Computed values

r²SCAN+rVV10 gives P-6m2 WN(0001) on Cm AlGa3N4(010) [wurtzite (11-20)] a shortest nearest-neighbor distance across the interface of 1.83 Å and an interface dipole Δ of 1.95 eV.

r²SCAN+rVV10 gives Ag2CuAsSe4 (101) in I-4 (Se-terminated, with Cu beneath) a work function φ of 5.68 eV.

r²SCAN+rVV10 gives Y4AsPTe2 in P2/m (remark: metallic, and in good metals electrons carry most of the heat) a bulk modulus divided by modulus of rigidity of 1.55, a vl of 5.01 km/s, a shear sound velocity of 2.95 km/s, a mean sound speed of 3.27 km/s, a Debye temperature (ΘD) of 327 K and a minimum lattice thermal conductivity of 0.69 W m⁻¹ K⁻¹.

r²SCAN+rVV10 predicts that C9H6N2O5 in P-1 has a me* of 6.00 m_0.

r2SCAN gives La4Ag3Au in P4/mmm a mean Bader effective charge QB of La of 1.37 e, a mean Bader effective charge QB of Ag of -1.29 e and a mean Bader effective charge QB of Au of -1.60 e.

r2SCAN predicts that Nb6CrGa2 in P-62m has a formation enthalpy of -0.14 eV per atom.

r2SCAN predicts that GaAlN2 in R3m (biaxial ε∥ = -1%, (10-10) plane) has a volume of 10.8 Å3/atom.

r²SCAN+rVV10 predicts that VSbS3 in Pnma has an effective density of states for holes at T = 300 K of 1e+19 cm^-3, a valence-band separation Ev1 − Ev2 within the VBM spin channel of 0.16 eV and an energy separation between the spin-up and spin-down valence-band maxima of 0.75 eV.

rVV10 gives Mn4Pd3Ni in I4/mmm an elastic stiffness c13 of 132.2 GPa, an elastic stiffness c33 of 158.1 GPa, an elastic stiffness c44 of 82.93 GPa, a largest local spin magnetic moment μ_spin of 3.879 μB, an E_MCA (positive: easy axis, negative: easy plane) of -0.040 meV per atom and a magneto-crystalline anisotropy energy (MAE) per volume (positive values favour an easy axis) of -0.434 MJ/m³.

r2SCAN predicts that FeU2S5 in C2/c has a mean Bader effective charge QB of Fe of 1.13 e, a mean Bader effective charge QB of U of 2.14 e and a mean Bader effective charge QB of S of -1.08 e.

r²SCAN+rVV10 predicts that PtAuBi6 in R-3 has an ε″ (interband, 0.5 eV) of 145, an ε″ (interband, 0.75 eV) of 106, an ε″ (interband, 1 eV) of 66, an ε″ (interband, 1.25 eV) of 51, an ε″ (interband, 1.5 eV) of 35 and an ε″ (interband, 2 eV) of 22.

PBEsol gives Li3AuS2 in R32 a calculated density of 3.598 g/cc, a mean NN distance of 2.305 Å and a lattice constant a of 7.006 Å.

r2SCAN gives Nb5IrPt4 in P4/mmm a closest Nb–Ir contact distance of 2.78 Å, a smallest niobium–niobium separation d_min of 2.81 Å and a smallest platinum–platinum separation d_min of 2.81 Å.

r²SCAN+rVV10 gives Cu2BeSnTe4 in I-4 a calculated density of 5.96 g/cc, an energy relative to the most stable decomposition products of 15 meV per atom and an atomization energy per atom of 3.43 eV per atom.

HSE06 gives Ca incorporated on the Ga sublattice neighboring Zn incorporated on the Ga sublattice in gallium mononitride a metastable E(0/−1) - E_VBM of 0.41 eV and a metastable E_CBM - E(0/−1) of 2.78 eV.

PET-OMat-S (machine-learned potential) gives InTe3 in Cmcm (remark: doubtful: it includes the strain energy of another functional's geometry) a formation enthalpy of -0.04 eV per atom.

r2SCAN predicts that Co74B19P7 glass (remark: a learned potential made the glass) has a mass density (ρ) of 8.09 g/cc.

r2SCAN predicts that lead monoselenide in P63/mmc (remark: doubtful: differences from other cells or methods may come from unequal k-meshes, smearings or other settings) has a softest optical mode frequency at q = 0 (negative if unstable) of -45.92 1/cm.

r2SCAN gives MnPt in P4/mmm (at 600 K) (remark: metallic, and in good metals electrons carry most of the heat; by PBEsol, their part is 67 W/(m K) at 300 K; the lattice part leaves out scattering by electrons, so may be too high) a phononic part of the thermal conductivity of 5.1 W m⁻¹ K⁻¹, a lattice thermal conductivity without isotope scattering of 5.1 W m⁻¹ K⁻¹, a phonon thermal conductivity for a grain size of 100 nm of 3.8 W m⁻¹ K⁻¹, a lattice thermal diffusivity (D_lat) of 1.8 mm²/s, a volumetric heat capacity at constant volume of 2.78 MJ/(m³ K) and a specific-heat-weighted anharmonic phonon linewidth in percent of frequency of 2.2.

r2SCAN predicts that Tutton's salt K2Zn(SO4)2·6H2O has a closest H–O contact distance of 0.98 Å, a closest S–O contact distance of 1.48 Å, a closest Zn–O contact distance of 2.02 Å and a closest K–O contact distance of 2.72 Å.

r2SCAN gives NaCu3Ni4O12 (100) in Im-3 a work function φ of 6.14 eV.

LDA predicts that CaNi3Al2 in P6/mmm has a softest optical mode frequency at q = 0 (negative if unstable) of -35.66 1/cm.

LDA gives InGa5AsBi5 in P3m1 (remark: doubtful: it includes the strain energy of another functional's geometry) a formation enthalpy of 0.01 eV per atom.

r2SCAN gives ScTiRh2 in P4/mmm a bare intraband plasma frequency ħω_p of 5.17 eV, a minimum unscreened ħω_p over polarizations of 4.33 eV, a first (lowest) plasmon energy of 11.11 eV, a total solar absorptance of an opaque surface of 44 %, a luminous transmittance T_lum for a 10 nm thin film of 32 % and a spectral width of the indefinite-permittivity range of 0.00 eV.